{"formula": "TiWRuIr", "sg": "P4mm", "xc": "r2SCAN", "atomic volume [A^3/atom]": 15.0}
{"formula": "rutile MgF2", "sg": "P42/mnm", "xc": "PET-OMAD-S (machine-learned potential)", "frequency of the lowest Γ-point optical mode (negative values denote imaginary frequencies) [cm⁻¹]": -31.97}
{"formula": "LiGaGe", "sg": "F-43m", "xc": "r2SCAN", "volumetric mass density [g/cm^3]": 4.73, "decomposition energy ΔE_d (compound minus competing phases) [meV per atom]": 47, "cohesive energy [eV per atom]": 3.05, "measured": "LiGaGe (hexagonal, P63mc): density = 4.84 g/cm³ (from lattice constants)"}
{"formula": "AgMnCl3", "sg": "R3c", "xc": "r²SCAN+rVV10", "volumetric mass density [g/cm^3]": 4.14, "decomposition energy ΔE_d (compound minus competing phases) [meV per atom]": 15, "cohesive energy [eV per atom]": 3.37}
{"formula": "La2NCl3", "sg": "P42/mcm", "xc": "r²SCAN+rVV10", "E_form [eV per atom]": -2.52}
{"formula": "Sc2BiSb", "sg": "P4/mmm", "xc": "LDA", "formation energy referenced to the Fm-3m phases of ScSb and ScBi [meV per atom]": 5.442}
{"formula": "chalcopyrite lithium gallium telluride", "xc": "PBEsol", "VRH shear modulus G [GPa]": 12.40, "polycrystalline Young's modulus (Hill) [GPa]": 32.63, "single-crystal elastic constant C11 [GPa]": 40.68, "single-crystal elastic constant C12 [GPa]": 20.07, "single-crystal elastic constant C13 [GPa]": 25.89, "single-crystal elastic constant C33 [GPa]": 41.47}
{"formula": "GaBP2", "sg": "P3m1", "case": "at a pressure of 6 GPa", "xc": "PBEsol", "frequency of the lowest Γ-point optical mode (negative values denote imaginary frequencies) [cm⁻¹]": 104.6}
{"formula": "KLaO2", "sg": "R-3m", "xc": "PBEsol", "remark": "without LO-TO splitting", "maximum zone-center phonon frequency (no LO-TO splitting) [cm⁻¹]": 413}
{"formula": "RbSc2NTe2", "sg": "P4/mmm", "xc": "HSE06", "calculated minimum direct energy gap [eV]": 1.21}
{"formula": "RaB2S4", "sg": "I4", "xc": "r²SCAN+rVV10", "decomposition energy ΔE_d (compound minus competing phases) [meV per atom]": 43}
{"formula": "NaPtAs", "sg": "P4/nmm", "xc": "r2SCAN", "volumetric mass density [g/cm^3]": 7.72, "cohesive energy [eV per atom]": 3.64, "D(E_F) [per eV per atom]": 0.54}
{"formula": "CaZnBeN2", "sg": "Fmmm", "xc": "r2SCAN", "volumetric mass density [g/cm^3]": 3.84, "decomposition energy ΔE_d (compound minus competing phases) [meV per atom]": 184, "cohesive energy [eV per atom]": 4.11}
{"formula": "HgAlS2", "sg": "C2/m", "xc": "r²SCAN+D4", "E_form [eV per atom]": -0.84}
{"formula": "Mo3S4Te2", "sg": "Cm", "case": "2D slab, 2-layer stack", "xc": "PBE+D3(BJ)", "energy of cleavage [J/m^2]": 0.67}
{"formula": "MoGeC2", "sg": "R3m", "xc": "PET-MAD-S 1.6 (machine-learned potential)", "VRH shear modulus G [GPa]": 86.32, "polycrystalline Young's modulus (Hill) [GPa]": 223.6, "single-crystal elastic constant C11 [GPa]": 300.5, "single-crystal elastic constant C12 [GPa]": 84.85, "single-crystal elastic constant C13 [GPa]": 131.5, "single-crystal elastic constant C33 [GPa]": 360.0}